Computed values

DFT (r2SCAN) run on Fe2Co3 (space group I4/mmm) finished: energy width of the hyperbolic regime = 0.00 eV, CIELAB chroma C*_ab = 4, lightness in CIE L*a*b* colour space = 75, a* (+ red, − green) = 3, colour coordinate b* = -2, minimum plasma frequency over polarization directions = 6.75 eV
DFT (r2SCAN) run on rhombohedral Ca2Cu7 (space group R-3m) finished: energy width of the hyperbolic regime = 0.00 eV, CIELAB chroma C*_ab = 7, lightness in CIE L*a*b* colour space = 83.1, a* (+ red, − green) = 2, colour coordinate b* = 6, minimum plasma frequency over polarization directions = 4.20 eV
r²SCAN+rVV10 run on orthorhombic InSnBi (space group Pnma) finished: energy width of the hyperbolic regime = 0.00 eV, CIELAB chroma C*_ab = 0.0, lightness in CIE L*a*b* colour space = 92, a* (+ red, − green) = 0.00, colour coordinate b* = 0.0, minimum plasma frequency over polarization directions = 5.59 eV
DFT (r2SCAN) run on PtSbTe (space group P213) finished: energy width of the hyperbolic regime = 0.00 eV, CIELAB chroma C*_ab = 1.7, lightness in CIE L*a*b* colour space = 77, a* (+ red, − green) = -1, colour coordinate b* = -1, minimum plasma frequency over polarization directions = 3.97 eV